Computed values

formula & space group & functional & result \\
\hline
S5Y6 & C2/m, monoclinic & r²SCAN & shortest Y–S bond length 2.72 Å \\
BiCa2O6Pd & P2_1/c, monoclinic & r²SCAN & shortest Pd–O bond length 2.04 Å; shortest Bi–O bond length 2.16 Å; shortest Ca–O bond length 2.34 Å \\
BaAg2TiS4 & I222 & r²SCAN & shortest Ti–S bond length 2.28 Å; shortest Ag–S bond length 2.46 Å; shortest Ba–S bond length 3.31 Å \\
Nb4Sn2C & Pbam & r²SCAN & shortest Nb–C bond length 2.17 Å; shortest Nb–Sn bond length 2.83 Å \\
ordered Hg0.8Cd0.2F2 & I4/m, tetragonal & r²SCAN & shortest Cd–F bond length 2.35 Å; shortest Hg–F bond length 2.39 Å \\
LaMo6Te8 & R-3, rhombohedral & r2SCAN+rVV10 & minimum Mo–Mo interatomic distance 2.69 Å; shortest Mo–Te bond length 2.69 Å; shortest La–Te bond length 3.10 Å \\
AuMgSi2Sr & I-4m2, tetragonal & r²SCAN & minimum Si–Si interatomic distance 2.36 Å; shortest Au–Si bond length 2.66 Å; shortest Mg–Si bond length 2.66 Å; shortest Sr–Si bond length 3.29 Å \\
Pd12Sr & I4/mmm, tetragonal & r²SCAN & minimum Pd–Pd interatomic distance 2.62 Å; shortest Sr–Pd bond length 3.22 Å \\
C8H19NO8 & P-1 & r2SCAN+rVV10 & shortest H–O bond length 0.98 Å; shortest H–N bond length 1.03 Å; shortest C–H bond length 1.09 Å; shortest C–O bond length 1.22 Å \\
Cu2Zn4Al & Cmmm & r²SCAN & minimum Cu–Cu interatomic distance 2.35 Å; shortest Cu–Zn bond length 2.49 Å; minimum Zn–Zn interatomic distance 2.60 Å; minimum Al–Al interatomic distance 2.71 Å \\
CdCl6Cs2Ge & Fm-3m, cubic & r2SCAN+rVV10 & shortest Cd–Cl bond length 2.61 Å; shortest Ge–Cl bond length 2.62 Å; shortest Cs–Cl bond length 3.70 Å \\
CaO4W & Cmc2_1, orthorhombic & r²SCAN & shortest W–O bond length 1.80 Å; shortest Ca–O bond length 2.32 Å \\